Calculated properties

| compound | space group | system | functional | remark | result |
|---|---|---|---|---|---|
| KBi$_2$CuS$_4$ | No. 36 | K-on-Bi antisite defect (K$_\text{Bi}$), site 4a at 0 0.38 0.83, in the growth that favours it most | r2SCAN with HSE06 band edges | further charges may be stable | energy of defect formation with the Fermi level at the gap centre 1.04 eV |
| MgTaRhIr | No. 119 | - | r2SCAN | - | d$_{NN}$(Mg–Ir) 2.72 Å; d$_{NN}$(Mg–Rh) 2.72 Å; d$_{NN}$(Ta–Rh) 2.72 Å |
| AgZnAlSe$_3$ | No. 8 | Cm order with 57% unlike pairs | PBEsol | - | mean atomic volume 24 Å3/atom |
| AgMgPO$_4$·H$_2$O | No. 7 | - | HSE06 | - | net spin moment 0.0 μ_B/atom |
| Pt/InAlAs$_2$(001) Schottky contact | - | - | r2SCAN with HSE06 band edges | this method failed a lab check: a barrier's change between two contacts on one III–V crystal; this method failed a lab check: a barrier's change between two nitrides or other such compounds on Si or Ge | φ$_{Bn}$ 0.58 eV; φ$_{Bp}$ 0.78 eV |
| GeSb$_2$Te$_4$(0001) (R$\bar{3}$m) covered by MgO(100) (Fm$\bar{3}$m) | - | - | r2SCAN+rVV10 with HSE06 band edges | - | barrier height for holes going from MgO to GeSb$_2$Te$_4$ -1.73 eV |
| barium iron niobate (Ba$_2$FeNbO$_6$) | No. 225 | - | r2SCAN+U shifted to the HSE06 gap | - | threshold energy for direct absorption of 10 per micrometer 3.69 eV; optical absorption coefficient for vertical transitions at a wavelength of 589 nm 0.00 per μm; ideal solar cell efficiency for a 0.5 μm thick absorber with direct absorption only 1.7 % |
| MgHg4Se2Te3 | I-4m2 | - | r2SCAN | - | softest optical mode frequency at q = 0 (negative if unstable) 14.24 cm⁻¹ |
| AgZnGaTe3 | #8 | holmium incorporated on the silver sublattice, under the most favorable growth conditions for the defect | r2SCAN+rVV10 with HSE06 band edges | further charges may be stable | energy of defect formation with the Fermi level at the gap centre 2.64 eV |
| CdS(110) (F$\bar{4}$3m)/Sr$_2$Nb$_2$O$_7$(010) (Cmc2$_1$) junction | - | - | r2SCAN+rVV10 | - | interfacial work of separation 0.84 J/m^2; minimum interfacial distance 2.34 Å; interface dipole barrier 1.09 eV |
| Sc$_2$Mn$_4$Al$_3$C$_3$ | No. 15 | - | r2SCAN | - | ⟨q$_{Bader}$⟩(Sc) 1.61 e; ⟨q$_{Bader}$⟩(Mn) 0.44 e; ⟨q$_{Bader}$⟩(Al) -0.14 e; ⟨q$_{Bader}$⟩(C) -1.52 e |
| cubic dysprosium oxide | - | Ga substituting for Dy (Ga$_\text{Dy}$), site 8a at 0 0 0 | r2SCAN with HSE06 band edges | - | emission linewidth at 300 K for hole capture by the -2 charge state 0.68 eV |
| a-Sb-S-Ge (37 at.% S and 5 at.% Ge, balance Sb) | - | - | r2SCAN+rVV10 | a learned potential made the glass; this method failed its lab check; its conductivities tend to be low | κ$_{AF}$ at 300 K 0.163 W/(m K); thermal diffusivity a (T = 300 K) 0.121 mm²/s |
| Ti5NbFe4 | P4/mmm | - | r2SCAN | - | reflectivity for light of wavelength 450 nm 57 %; reflectivity for light of wavelength 550 nm 59 %; reflectivity for light of wavelength 633 nm 58 %; reflectivity for light of wavelength 650 nm 58 % |
| Zr$_2$NiSi$_2$ | No. 12 | - | r2SCAN | - | principal EFG component V$_{zz}$ at the Ni site 2.18 ×10²¹ V/m²; nickel electric field gradient (EFG) asymmetry parameter 0.44; Ni NQCC (absolute value) 8.54 MHz; position of the highest-frequency peak in the nickel NQR spectrum 4.41 MHz |
| K$_3$Pb(HF$_2$)F$_6$ | No. 15 | - | r2SCAN | - | K 3p orbital occupancy per atom 6.0; centre of gravity of the occupied K 3p states with respect to the top of the valence band -8.99 eV; Pb 6s orbital occupancy per atom 0.8; centre of gravity of the occupied Pb 6s states with respect to the top of the valence band -5.73 eV; Pb 6p orbital occupancy per atom 0.7; centre of gravity of the occupied Pb 6p states with respect to the top of the valence band -2.57 eV |
| RbAgYBr$_5$ | No. 15 | - | r2SCAN+rVV10 | - | mean atomic volume 34 Å3/atom |
| Ir5BeGa4 | P4/mmm | - | r2SCAN | - | Ir 5d orbital occupancy per atom 8.1; iridium 5d band centre (filled states only, Fermi level at zero) -3.54 eV; Ga 4s orbital occupancy per atom 1.0; gallium 4s band centre (filled states only, Fermi level at zero) -8.76 eV; Ga 4p orbital occupancy per atom 2.1; gallium 4p band centre (filled states only, Fermi level at zero) -5.58 eV |
| AgSn$_2$GeTe$_4$ | No. 10 | - | r2SCAN+rVV10 | - | Ag 4d orbital occupancy per atom 9.9; silver 4d band centre (filled states only, Fermi level at zero) -4.37 eV; Sn 5s orbital occupancy per atom 1.8; tin 5s band centre (filled states only, Fermi level at zero) -6.49 eV; Sn 5p orbital occupancy per atom 2.1; Ge 4s orbital occupancy per atom 1.9 |
| FrLiZnTe$_2$ | No. 119 | - | r2SCAN+rVV10 | - | valence-band separation E$_{v1}$ − E$_{v2}$ 0.00 eV |
| Sc$_2$GeS$_4$ | No. 62 | - | r2SCAN | - | lattice vibrational free energy at 50 K 38 meV/atom; lattice vibrational free energy at 100 K 35 meV/atom; lattice vibrational free energy at 200 K 19 meV/atom; lattice vibrational free energy at 298 K -7 meV/atom; lattice vibrational free energy at 600 K -128 meV/atom; lattice vibrational free energy at 1000 K -348 meV/atom |
| CH$_6$CaCl$_3$N$_3$ | No. 62 | - | r2SCAN+rVV10 | - | d$_{NN}$(N–H) 1.01 Å; d$_{NN}$(C–N) 1.33 Å; d$_{NN}$(H–Cl) 2.32 Å; d$_{NN}$(Ca–Cl) 2.70 Å |
| K3Eu(BO3)2 | Pnnm | - | r2SCAN | - | electron DOS mass m$_{de}$ 4.6 m₀; conduction-band effective DOS at 300 K 2.5e+20 per cm³; gap to the next-higher conduction band in the same spin channel 0.00 eV; exchange splitting between the conduction band minima of the two spin channels 3.29 eV; hole effective mass 2.2 m₀; hole density-of-states effective mass 2.2 m₀ |
| C$_5$H$_4$CuN$_2$O$_4$ | No. 14 | - | HSE06 | - | calculated electronic band gap 3.8 eV |